According to r2SCAN, La3AgZn2 [P4/mmm] has a density of states at the Fermi level of 0.89 per eV per atom.
At the r2SCAN level, FeCo intermetallic [C2/m] shows a density of states at the Fermi level of 0.49 per eV per atom.
At the r²SCAN+rVV10 level, Ba3ZnO [Pm-3m] shows a density of states at the Fermi level of 0.53 per eV per atom.
According to r2SCAN, Gd3Ni8Al [P63/mmc] has a density of states at the Fermi level of 0.77 per eV per atom.
According to r²SCAN+U, copper iridium oxide (Cu$_3$Ir$_4$O$_{12}$) [Im$\bar{3}$] has a density of states at the Fermi level of 0.42 per eV per atom.
According to r²SCAN+rVV10, Ba$_5$GaAt$_5$ [C2/m] has a density of states at the Fermi level of 0.12 per eV per atom.
At the r2SCAN level, MgIn$_4$Ga$_4$ intermetallic [I4/mmm] shows a density of states at the Fermi level of 0.36 per eV per atom.
According to r2SCAN, lanthanum ruthenium nitride (La$_3$RuN) [Pnma] has a density of states at the Fermi level of 0.54 per eV per atom.